Simulation summary

PBE+D3(BJ) gives trigonal Al₃B₅P₈ [P3m1, no. 156] a unit cell volume of 245.3 Å³ and a number of formula units Z of 1.

r2SCAN gives trigonal HgPd₂Cu₃ [P-3m1, no. 164] a unit cell volume of 84.18 Å³, a number of formula units Z of 1 and a volume per atom of 14.03 Å³.